Simulation summary

Q: What does r²SCAN with HSE06 band edges give for a substitutional cobalt impurity at the aluminum site (Co_Al) in kyanite-type Al2GeO5 (site 2i at 0.04 0.32 0.3)?
A: The zero-phonon energy for electron capture at a centre of charge +1 is 4.60 eV, the relaxation energy for electron capture in charge state +1 is 0.72 eV, the mean phonon energy ħω for electron capture at q = +1 is 90 meV, the Huang–Rhys factor (lower bound) for electron capture in the +1 charge state is 8.0, the classical electron capture barrier ΔEb (initial charge +1) is 5.24 eV and the vertical emission energy for radiative electron capture by the +1 state is 3.88 eV.

Q: What does r²SCAN with HSE06 band edges give for a substitutional iron impurity at the magnesium site (Fe_Mg) in Zn2HgMgS4 in I-42m?
A: The zero-phonon energy for electron capture at a centre of charge +1 is 1.45 eV, the relaxation energy for electron capture in charge state +1 is 0.35 eV, the mean phonon energy ħω for electron capture at q = +1 is 25 meV, the Huang–Rhys factor (lower bound) for electron capture in the +1 charge state is 14.0, the classical electron capture barrier ΔEb (initial charge +1) is 0.87 eV and the vertical emission energy for radiative electron capture by the +1 state is 1.10 eV.